First-principles data

We ran r²SCAN on the 193Ir Mössbauer spectrum of Ca8Ir2In [C2] and found that its site-averaged isomer shift δIS (rel. to Ir metal) is 2.24 mm/s.
We ran r2SCAN+U on spinel magnesium manganese(III) oxide [I4_1/amd, no. 141] (at 600 K) and found that its lattice thermal conductivity κL in the a direction is 11 W m-1 K-1, its phonon thermal conductivity along b is 11 W m-1 K-1 and its phonon thermal conductivity parallel to c is 6.3 W m-1 K-1.
When β-chromium orthophosphate is calculated with r2SCAN+U, the elastic constant C11 is 369 GPa, the elastic constant C12 is 99.9 GPa, the elastic constant C13 is 104 GPa, the elastic constant C22 is 199 GPa, the elastic constant C23 is 62.3 GPa and the elastic constant C33 is 184 GPa.
We ran r2SCAN+rVV10 on C10H12ClN3O3S [Cc, no. 9] and found that its CBM effective mass is 9.80 m0.
When WCrB2 [I-4m2] is calculated with r²SCAN, the electronic density of states N(EF) with SO coupling is 0.27 per eV per atom and the atomization energy per atom with SOC is 6.26 eV per atom.
We ran r2SCAN+U on Mn3O2F6 [P-1] and found that its relative change in magnetic moment per unit volumetric strain, (dM/M)/(dV/V) is 0.12 and its bulk modulus B is 79.4 GPa.
We ran r²SCAN on the lanthanum cobalt ruthenium silicide La4Co3RuSi4 [P-4m2, no. 115] and found that its relative change in magnetic moment per unit volumetric strain, (dM/M)/(dV/V) is 0.55.
We ran r²SCAN on the yttrium magnesium palladium germanide Y3Mg3PdGe2 [P-62m, no. 189] and found that its maximum phonon energy is 38 meV.
We ran GGA-PBEsol on MgSc2N [P63/mmc] and found that its electronic density of states near the Fermi level (within about 0.2 eV) is 0.961 states/eV per atom, its elastic stiffness coefficient c11 is 166.9 GPa, its elastic stiffness coefficient c12 is 64.53 GPa, its elastic stiffness coefficient c13 is 25.07 GPa, its elastic stiffness coefficient c33 is 150.7 GPa and its elastic stiffness coefficient c44 is -2.76 GPa.
When the bismuth copper oxide Bi2Cu2O5 [Pna2_1, no. 33] is calculated with r2SCAN+rVV10, the density is 8.16 g cm⁻³, the signed distance to the hull of all other phases (positive above) is 91 meV per atom and the atomisation energy per atom is 4.10 eV per atom.
When the lithium palladium oxide LiPdO2 [P-1, no. 2] is calculated with r2SCAN shifted to the HSE06 gap, the refractive index extrapolated to infinite wavelength is 2.80, the electronic contribution to the dielectric constant is 7.83, the refractive index at 589 nm is 3.17, the Δn (long-wavelength limit) is 0.616, the 589 nm birefringence is 1.274 and the absorption threshold for vertical transitions at α = 1 μm⁻¹ is 1.66 eV.
We ran r2SCAN with HSE06 band edges on interstitial O in HfTiO4 [P-1] (in the growth that favours it most) and found that its E_form at the VBM (q = +1) is 1.61 eV, its E_form at the VBM (q = 0) is 2.87 eV, its E_form at the VBM (q = -1) is 5.47 eV and its E_form at the VBM (q = -2) is 7.20 eV.
We ran r²SCAN on the Ba-Pt-Ga-Bi compound Ba2Pt4Ga3Bi [P-4m2, no. 115] and found that its Ba 5p orbital occupancy per atom is 5.9, its barium 5p band centre (filled states only, Fermi level at zero) is -13.29 eV, its Pt 5d orbital occupancy per atom is 9.1, its platinum 5d band centre (filled states only, Fermi level at zero) is -3.15 eV, its Ga 4s orbital occupancy per atom is 1.4 and its gallium 4s band centre (filled states only, Fermi level at zero) is -6.36 eV.
We ran r²SCAN on a dilute Zn solute in Sr2AuN [Cmcm] (remark: it replaces Au) and found that its solution energy at the solubility limit is 0.86 eV and its ΔV is 3.1 Å³ per solute atom.
When Ca1 La1 Mn1 O6 Sn1 [P1, no. 1] is calculated with r2SCAN+U, the nearest-neighbour bond length d(Mn–O) is 1.93 Å, the nearest-neighbour bond length d(Sn–O) is 2.02 Å, the nearest-neighbour bond length d(Ca–O) is 2.35 Å and the nearest-neighbour bond length d(La–O) is 2.38 Å.
When Bi1 F1 S1 [P6_3mc, no. 186] is calculated with r²SCAN, the formation energy relative to the convex hull is 61 meV per atom, the atomisation energy per atom is 3.38 eV per atom, the density is 6.61 g cm⁻³ and the formation energy E_f calculated with spin–orbit coupling (SOC) is -1.204 eV per atom.
When the Sr-La-In compound SrLaIn4 [F-43m, no. 216] is calculated with r²SCAN, the unscreened Drude plasma frequency ħω_p is 3.87 eV, the lowest plasmon frequency is 11.38 eV, the Q_LSP (−ε′/ε″) at 633 nm is 0.27, the solar absorptance at zero transmittance is 36 %, the daylight transmission at 10 nm thickness is 23 % and the mean interband ε″ (800–2500 nm) is 47.
We ran HSE on the silver chromium fluoride AgCrF4 [Cmmm, no. 65] and found that its theoretical minimum direct energy gap is 3.86 eV.
When Y2HgS4 [Fd-3m] is calculated with r2SCAN+rVV10, the mean Bader basin volume V_Bader of Y is 14.3 Å³, the mean Bader basin volume V_Bader of Hg is 25.7 Å³ and the mean Bader basin volume V_Bader of S is 30.6 Å³.
We ran r²SCAN on the Hf-Nb-Mo compound HfNb5Mo4 [P4/mmm, no. 123] and found that its bulk modulus is 193 GPa.
When BiMg2IrO8 [Cmmm] is calculated with r²SCAN, the real part of the dielectric function at 633 nm is 6.7 and the imaginary part of the dielectric constant at a wavelength of 633 nm is 13.
We ran r²SCAN on Mo4Cr2Al3C3 [C2/c] and found that its average Bader charge of Mo is 0.44 e, its average Bader charge of Cr is 0.67 e, its average Bader charge of Al is 0.45 e and its average Bader charge of C is -1.48 e.
We ran r²SCAN on the (101) surface plane of La-Pd-In compound LaPd4In2 [I4/mmm, no. 139] (8.7 Å film) and found that its avg. NN distance rNN is 2.748 Å, its slab thickness d between the centres of the outermost atoms is 6.835 Å and its minimum interatomic distance is 2.695 Å.
We ran r²SCAN on lanthanum disulphide (LaS2) [Pnma, no. 62] (remark: without LO-TO splitting) and found that its highest-frequency Γ mode without LO–TO splitting is 445 cm⁻¹.